Calculated properties

NdSF (P4/nmm), interstitial S by r2SCAN with HSE06 band edges -> ZPL of the conduction-band-to-defect transition (initial charge state +1) 1.45 eV, lattice relaxation energy for electron capture by the +1 charge state 0.56 eV, avg. phonon energy (e⁻ capture at q = +1) 33 meV, lower limit on the Huang–Rhys factor for electron capture by a center of charge +1 16.9, classical barrier for nonradiative electron capture in the +1 charge state 0.35 eV, emission maximum assuming radiative electron capture by a center of charge +1 0.89 eV
Mg2AgZn3 (R-3m) by DFT (r2SCAN) -> reflectivity at 450 nm 78 %, reflectivity at 550 nm 73 %, reflectivity at 633 nm 74 %, reflectivity at 650 nm 74 %
monoclinic CsTiSe2 (C2/c, monoclinic) by r2SCAN+rVV10 -> electron DOS mass m_de 5.8 m₀, conduction band effective density of states N_c at room temperature 3.5e+20 cm⁻³, ΔE to next CB (same spin) 0.14 eV, effective mass of holes 6.6 m₀, density-of-states mass m_d* for holes 13 m₀, effective density of states in the valence band at room temperature 1.2e+21 cm⁻³
Ba2GaAsP (Pmmn) by r2SCAN+rVV10 -> absolute value of eQV_zz/h at the gallium nucleus 25.9 MHz, frequency of the uppermost Ga NQR line 14.8 MHz, principal component of the electric field gradient at the arsenic site 14.5 ×10²¹ V/m², η_Q(As) 0.75, absolute value of eQV_zz/h at the arsenic nucleus 109 MHz, frequency of the uppermost As NQR line 59.5 MHz
ZrSiO4 (I41/amd), N on O's site next to N on O's site by hybrid DFT (HSE06) -> association energy for Fermi energy at mid-gap (isolated defects minus complex) -0.08 eV, association energy for Fermi level at the host's own trapped electron's level (isolated defects minus complex) -0.34 eV, association energy for neutral pair from neutral constituents (isolated defects minus complex) 1.42 eV
cubic CaLaRh2 (Fm-3m, cubic) by hybrid DFT (HSE06) -> density of electronic states g(E) within roughly 0.2 eV on either side of the Fermi level 0.388 states/eV per atom, mean carrier speed at the Fermi energy 7.210 10⁵ m/s, isotropic shear modulus μ (Hill approximation) 18.46 GPa, Hill-averaged Young's modulus 51.57 GPa, elastic constant C11 110.3 GPa, elastic constant C12 69.63 GPa
monoclinic Fe2Ti2O7 (C2/m, monoclinic) by hybrid DFT (HSE06) -> theoretical minimum direct band gap 3.70 eV, D_calc 3.96 g/cm3, energy above the convex hull of competing phases 69 meV/atom
amorphous Co61B20P19 alloy (at.%) by DFT (r2SCAN) (remark: a learned potential made the glass; this method failed its lab check) -> κ_L(300 K) 0.83 W/(m K)
monoclinic Cd3HgSe2Te2 (Pm, monoclinic), neutral Te vacancy (next to 3 Cd and 1 Hg), 32-atom cell by r2SCAN+D4 -> theoretical max. energy gap near E_F 1.005 eV, theoretical E_LUMO − E_HOMO 1.005 eV
cubic Ca2Ir3O9 (Im-3, cubic) by DFT (r2SCAN) -> partial DOS of Ca 3d states at E_F per eV and Ca atom 0.012, partial DOS of Ir 5d states at E_F per eV and Ir atom 0.61, partial DOS of O 2p states at E_F per eV and O atom 0.14
tetragonal FeSc(AsO4)2 (I-4m2, tetragonal), at 600 K by r2SCAN+U -> cubic anharmonic force as a percentage of the harmonic force at classical thermal displacements 21, 100 × τ_4ph⁻¹/τ_total⁻¹ for heat-carrying modes 22, Wigner coherence term as a percentage of total κ_L 42
Ba3AgSb2O9 (P-3m1) by DFT (r2SCAN) -> magnetization M 0.0 μB per atom
monoclinic CoRh2Te4 (C2/m, monoclinic) by DFT (r2SCAN) -> shear modulus of elasticity 39.6 GPa, Young's modulus of elasticity 99.8 GPa, negative ratio of transverse to axial strain 0.26, D_calc 8.35 g/cm3, bulk modulus under hydrostatic loading 67.5 GPa, universal anisotropy factor A_U 0.59
orthorhombic Li2Mg3H8 (Cmce, orthorhombic) by DFT (r2SCAN) -> mean atomic volume 11 Å³ per atom
sulvanite-type copper tantalum telluride, Sb substituting for Te, in the growth that favours it most by r2SCAN+rVV10 with HSE06 band edges -> formation energy (charge 0, Fermi level at VBM) 1.41 eV, formation energy (charge -1, Fermi level at VBM) 1.68 eV
triclinic Cs7CaTe5F23 (P-1, triclinic) by r2SCANh -> theoretical minimum direct band gap 2.61 eV, D_calc 4.03 g/cm3, energy above the convex hull of competing phases 127 meV/atom